Simulation summary

ε-GaSe (0001)/hexagonal ZnS (101̄0) [4H polytype] stack, coincidence cell 3
functional: r2SCAN+rVV10
work of separation: 0.272 J/m²
closest atomic contact across the interface: 2.77 angstrom
interface dipole Δ: -0.657 eV